Calculated properties

With r2SCAN+U, we obtain for monoclinic Mn7O12 (space group C2/m) a volume of the conventional unit cell (38 atoms) of 434.7 Å³.
With DFT-PBEsol, we obtain for La3Pt3InGa2 (space group Amm2) a volume of the unit cell (18 atoms) of 390.9 Å³.